Calculated properties

1. barium samarium indium telluride (Ba₂SmInTe₅) (No. 36): r²SCAN+rVV10 modulus of rigidity (G) 18.0 GPa, Young's modulus E 45.6 GPa, negative ratio of transverse to axial strain 0.27, calculated density 5.94 g/cm^3, inverse volume compressibility 32.0 GPa, universal anisotropy index A^U 0.61